When 1L-SnS2/1L-In2Se3-tet is calculated with r2SCAN+rVV10, the interlayer binding energy is 11.88 meV Å⁻², the separation between the two sheets is 3.506 Å and the potential step due to the interface dipole is 0.031 eV.
When 1L-MoTe2/1L-arsenene is calculated with r2SCAN+rVV10, the interlayer binding energy is 13.96 meV Å⁻², the separation between the two sheets is 3.798 Å and the potential step due to the interface dipole is -0.051 eV.
When 1L-MoTeSe/1L-MoxW1−xSe2 (x = 0.25) is calculated with r2SCAN+rVV10, the interlayer binding energy is 17.53 meV Å⁻², the separation between the two sheets is 3.519 Å and the potential step due to the interface dipole is 0.06 eV.
When BiTeI on PtSe2 is calculated with r2SCAN+rVV10, the interlayer binding energy is 12.3 meV Å⁻², the separation between the two sheets is 3.58 Å and the potential step due to the interface dipole is -0.0633 eV.